Simulation summary

Ti₄Ta₅Zn₄Sn₆Ge₂ in #127 | r2SCAN meta-GGA | volume 18.3 Å³ per atom
Ti-Ir-Al compound TiIrAl₃ in #221 | r2SCAN meta-GGA | volume 15.4 Å³ per atom
V-Mo-Sn compound V₆Mo₅Sn in #71 | r2SCAN meta-GGA | states at the Fermi level per eV per atom of its element (V 3d) 0.80 | states at the Fermi level per eV per atom of its element (Mo 4d) 0.37 | states at the Fermi level per eV per atom of its element (Sn 5s) 0.040 | states at the Fermi level per eV per atom of its element (Sn 5p) 0.22
AlB₂N₂P in #119, -3% [110] uniaxial strain | PET-OMAD-S+D3(BJ) (machine-learned potential) | energy relative to the unstrained cell 6.577 meV/atom | uniaxial stress, positive in tension -7.500 GPa
Bi2Si3O9 in P63/m, electrons | r2SCAN + spin-orbit coupling | highest power factor over relaxation time (300 K) 5.7 ×10¹⁰ W/(m K² s) | highest power factor over relaxation time (600 K) 12 ×10¹⁰ W/(m K² s) | highest power factor over relaxation time (900 K) 14 ×10¹⁰ W/(m K² s)
Sc6C2PSe3 in C2/m | r2SCAN meta-GGA | permittivity at 633 nm (ε1) 15 | permittivity at 633 nm (ε2) 7.9
LiO in P42/mnm, -0.8% uniaxial strain along [100] | HSE06 hybrid DFT | lowest optical phonon at the zone centre (negative if imaginary) 135.8 cm⁻¹
molybdenum sulfide selenide in #164, evaluated at temperature T = 600 K | r2SCAN+rVV10 | lattice thermal conductivity (a) 32 W/(m K) | lattice thermal conductivity (b) 32 W/(m K) | lattice thermal conductivity (c) 0.86 W/(m K)
beta-silicon triboride, indium at the silicon position, 8h site at (0, 0.15, 0.0) | r2SCAN with HSE06 band edges | zero phonon line (hole capture at charge -1) 1.49 eV | relaxation energy (hole capture at charge -1) 0.19 eV | mean phonon energy (hole capture at charge -1) 88 meV | lower bound on the Huang Rhys factor (hole capture at charge -1) 2.1 | classical barrier to nonradiative capture (hole capture at charge -1) 2.28 eV | emission peak if radiative (hole capture at charge -1) 1.30 eV
LiCuP₄O₁₂ in #9 | r2SCAN meta-GGA | quadrupole coupling size (Cu) 133 MHz | highest NQR line (Cu) 66.3 MHz
(112̄0)-oriented ZnAlAsS surface in #160 | the study of adsorption in HSE06+D4 (starting from r2SCAN's structures) | adsorption energy of O by HSE06+D4 0.18 eV | adsorption energy of S by HSE06+D4 -0.20 eV | adsorption energy of O less that of S by HSE06+D4 0.384 eV
Co-Rh-Pt compound CoRh₃Pt₂ in #12 | r2SCAN meta-GGA | resistivity times mean free path along worst axis 22.5 ×10⁻¹⁶ Ω m²
LaCoC2 in Cc | r2SCAN + spin-orbit coupling (remark: The undoped crystal's own electrons and holes change the coefficient by 10 μV/K or more up to 10²⁰ per cm³ at 300 K, up to 10²¹ at 600 K and up to 10²¹ at 900 K, and the second set's often at heavier doping and lower temperature too. Those values, of which some even have their sign reversed, hang on the gap, and on giving electrons and holes the same relaxation time. r2SCAN usually makes a gap too narrow. HSE06 gives these bands a gap of 0.31 eV) | undoped carriers of each sign (300 K) 7.1e+19 per cm³ | undoped carriers of each sign (600 K) 2.4e+20 per cm³ | undoped carriers of each sign (900 K) 4.9e+20 per cm³
C₁₄H₂₂CuN₄ in #2, at 0.5 GPa | rVV10 (remark: doubtful: the cell isn't fully relaxed) | magnetic moment 0.02 μB per atom
La₃P₂S in #164 | r2SCAN+rVV10 | width of hyperbolic range 0.00 eV | mean interband ε2 from 800 to 2500 nm 0.48
BaSrAgSb (barium strontium silver antimonide) in #216 | r2SCAN+rVV10 | nearest neighbours (Ba–Sb) 3.50 Å | nearest neighbours (Sr–Ag) 3.50 Å
CdSn₂Se₂Te in #69 | DFT-LDA | density of states within about 0.4 eV of the Fermi level 0.217 states/eV per atom
P63/mmc Tl(10-10) on I4/mmm NbGa3(112) | r2SCAN+rVV10 | work of separation 1.25 J/m² | shortest distance across 2.82 Å | contact potential -0.742 eV
α-Al2O3 in R-3c, Ca on Al's site next to Ca on Al's site | r2SCAN meta-GGA (remark: the host may rearrange around Ca_Al–Ca_Al(+1)) | binding energy (positive if they attract) (Ca_Al(0) + Ca_Al(+1) → Ca_Al–Ca_Al(+1)) 0.44 eV
Ba-Cu-Ga-Sn compound Ba₂Cu₃GaSn₄ in #115 | r2SCAN meta-GGA | states at the Fermi level per eV per atom of its element (Ba 5d) 0.35 | states at the Fermi level per eV per atom of its element (Cu 3d) 0.14 | states at the Fermi level per eV per atom of its element (Ga 4s) 0.056 | states at the Fermi level per eV per atom of its element (Ga 4p) 0.15 | states at the Fermi level per eV per atom of its element (Sn 5s) 0.050 | states at the Fermi level per eV per atom of its element (Sn 5p) 0.49
SrBr₂·6H₂O in #150 | r2SCAN+rVV10 | quadrupole coupling size (Br) 43.9 MHz | highest NQR line (Br) 22.0 MHz
La-Ir-In compound La₅Ir₂In₂ in #64 | r2SCAN meta-GGA | field gradient Vzz (In) 14.7 ×10²¹ V/m² | field gradient's asymmetry (In) 0.47 | quadrupole coupling size (In) 275 MHz | highest NQR line (In) 45.0 MHz
Cu₂WTe₄ (copper tungsten telluride) in #121 | r2SCAN+rVV10 | electron effective mass 1.10 electron masses
SrAg₂O₂ (strontium silver oxide) in #141 | r2SCAN meta-GGA | highest polar longitudinal frequency 596 cm-1